DFT results

Task: estimate the DFT (r2SCAN) result for LiGaTeS [Cc].
Answer: conventional cell volume 394.4 Å³, number of formula units Z 4 and volume per atom 24.65 Å³

Task: estimate the HSE12 result for Hf₃Si₅Ge [C2].
Answer: unit cell volume 292.3 Å³ and number of atoms in the cell 18

Task: estimate the DFT (PBEsol) result for Al₆RuRh₅ [Cmmm].
Answer: conventional cell volume 314.3 Å³, number of formula units Z 2 and volume per atom 13.10 Å³

Q: What does DFT (r2SCAN) give for VZn3Ga3 [R-3m]?
A: The cell volume (hexagonal axes, 21 atoms) is 326.6 Å³ and the volume per atom is 15.55 Å³.

Q: What does rVV10 give for NbWMoSe6 [P3m1]?
A: The cell volume V is 195.6 Å³, the number of formula units Z is 1 and the volume per atom is 21.73 Å³.

Q: What does DFT (PBEsol) give for LaSeF [P6₃/mmc]?
A: The unit cell volume (6 atoms) is 122.8 Å³.

Task: estimate the PET-MAD-S 1.6+D3(BJ) (machine-learned potential) result for B2NP [Pmc21].
Answer: unit cell volume 68.87 Å³ and number of formula units Z 2

Q: What does GAM give for spinel Al₂ZnSe₄?
A: The volume of the conventional unit cell is 1261 Å³ and the number of atoms in the cell is 56.

Q: What does DFT (r2SCAN) give for Pd₄Zr₃As₄ [I4̄2m]?
A: The volume of the conventional unit cell (Z = 2) is 446.1 Å³.

Task: estimate the DFT (r2SCAN) result for ordered Zr₀.₅Hf₀.₅N [Pmma].
Answer: volume of the conventional unit cell 94.67 Å³, number of atoms in the cell 8 and volume per atom 11.83 Å³

Q: What does DFT (r2SCAN) give for Sn₄SSe₂Te [Pmmm]?
A: The volume of the conventional unit cell (8 atoms) is 221.6 Å³.

Q: What does DFT (r2SCAN) give for CeFeRh6 [P4/mmm]?
A: The unit cell volume (8 atoms) is 119.8 Å³.

Task: estimate the hybrid DFT (HSE06) result for SrBePO₅H [P2₁/c].
Answer: unit-cell volume 396.4 Å³ and number of atoms in the cell 36

Q: What does PET-MAD-S 1.6 (machine-learned potential) give for TaIrSi [Pnma]?
A: The unit cell volume is 175.1 Å³ and the number of formula units Z is 4.

Q: What does DFT (r2SCAN) give for KNaWO2F4 [P4/nmm]?
A: The unit cell volume is 295.2 Å³ and the number of formula units Z is 2.

Q: What does hybrid DFT (HSE06) give for ZnPt₃Ca₂ [R3̄m]?
A: The unit-cell volume (hexagonal axes) is 333.8 Å³ and the number of formula units Z is 3.

Task: estimate the DFT (PBEsol) result for Co₃Ru₇W₂ [Pm].
Answer: unit cell volume 155.2 Å³ and number of atoms in the cell 12

Task: estimate the r²SCAN+D4 result for SCl₃ [P1̄].
Answer: cell volume (8 atoms) 217.8 Å³

Task: estimate the DFT (PBEsol) result for SnTiBa₂O₆ [P4/mmm].
Answer: unit cell volume 132.6 Å³, number of formula units Z 1 and volume per atom 13.26 Å³

Task: estimate the r²SCAN+rVV10 result for KGaSb4 [Pnma].
Answer: conventional cell volume 778.8 Å³ and number of formula units Z 4

Q: What does hybrid DFT (HSE06) give for BiNbTi [P4/nmm]?
A: The cell volume (6 atoms) is 116.2 Å³.

Task: estimate the r²SCAN+rVV10 result for chalcopyrite BeSnAs2 [I-42d].
Answer: conventional cell volume (Z = 4) 352.0 Å³

Task: estimate the GAM result for SnO₂ [C2/m].
Answer: cell volume (18 atoms) 242.3 Å³

Q: What does hybrid DFT (HSE06) give for B2 AlCo [Pm3̄m]?
A: The unit cell volume is 22.18 Å³ and the number of atoms in the cell is 2.